Ag2BeCl4 (I-42m) | r2SCAN+rVV10 | energy above the convex hull: 37 meV atom⁻¹ | cohesive energy: 3.29 eV atom⁻¹ | crystallographic density Dx: 4.17 g/cm3